alpha-samarium metaborate, at 300 K by DFT-r2SCAN => 50% thermal conductivity accumulation frequency at 100 nm grain size 113 cm⁻¹, 90% thermal conductivity accumulation frequency at 100 nm grain size 653 cm⁻¹
Ti4PtZn, (101) thin film, about 9 Å thick, with Hf for the outermost Ti by DFT-PBEsol => mean nearest-neighbor separation 2.694 angstrom, vertical height h between the lowest and highest atoms 7.902 angstrom, distance from a substituent to the closest unsubstituted atom of the slab 2.683 angstrom
Ra4PbS5 [#79] by r2SCAN+rVV10 => n(Pb 6s) per atom summed over filled states 1.9, normalized first moment of the occupied Pb 6s projected density of states about the VBM -6.45 eV, n(Pb 6p) per atom summed over filled states 1.6, n(S 3p) per atom summed over filled states 5.3, normalized first moment of the occupied S 3p projected density of states about the VBM -0.95 eV
MgIrGa2 [#14] by DFT-r2SCAN => E above hull 0.0 meV per atom, cohesive energy Ec 4.18 eV/atom, volumetric mass density 8.97 g/cm3, formation enthalpy with spin-orbit coupling -0.541 eV/atom